{"formula": "C15 Co2Y", "xc": "DFT (r2SCAN)", "conventional cell volume [Å³]": 369.1, "number of atoms in the cell": 24}
{"formula": "Co2B6O12F3N", "sg": "R-3", "xc": "r²SCAN+U+rVV10", "cell volume V (hexagonal axes) [Å³]": 1323, "number of atoms in the cell": 144, "volume per atom [Å³]": 9.190}
{"formula": "SrPdZnGa2", "sg": "I-4m2", "xc": "PET-OMAD-S (machine-learned potential)", "unit cell volume [Å³]": 196.7, "number of formula units Z": 2}
{"formula": "NbOF3", "sg": "Cm", "xc": "r²SCAN+rVV10", "volume of the unit cell [Å³]": 128.1, "number of formula units Z": 2}
{"formula": "InKTe2", "sg": "I-4m2", "xc": "r²SCAN+rVV10", "volume of the unit cell (Z = 2) [Å³]": 286.7}
{"formula": "HfTaCo6Al4", "sg": "Pmm2", "xc": "DFT-PBE", "cell volume V [Å³]": 155.6, "number of atoms in the cell": 12}
{"formula": "Mg2PH", "sg": "R-3m", "xc": "DFT-PBEsol", "cell volume (hexagonal axes) [Å³]": 243.9, "number of formula units Z": 3}
{"formula": "Mn2LiKO4", "sg": "C2/m", "xc": "r²SCAN+U+rVV10", "volume of the unit cell [Å³]": 174.1, "number of atoms in the cell": 16}
{"formula": "alpha-Li3N", "xc": "hybrid DFT (HSE06)", "volume of the unit cell (Z = 1) [Å³]": 42.96}
{"formula": "PdNiGe", "sg": "P4/nmm", "xc": "hybrid DFT (HSE06)", "unit-cell volume (Z = 2) [Å³]": 80.27, "volume per atom [Å³]": 13.38}
{"formula": "Cu3Pd2Ni", "sg": "P-1", "xc": "DFT (r2SCAN)", "volume of the unit cell [Å³]": 150.8, "number of formula units Z": 2}
{"formula": "Cs2GeCl3I3", "sg": "R3m", "xc": "DFT-PBEsol", "unit-cell volume (hexagonal axes) [Å³]": 1003, "number of atoms in the cell": 27, "volume per atom [Å³]": 37.14}